DFT results

* BeF₅In [C2/c, monoclinic]: DFT-r2SCAN unit-cell volume 377.7 Å³, number of formula units Z 4
* CdSe₄Te₂Zn₅ [P31m, trigonal]: Stillinger-Weber (force field) unit-cell volume 306.1 Å³, number of formula units Z 1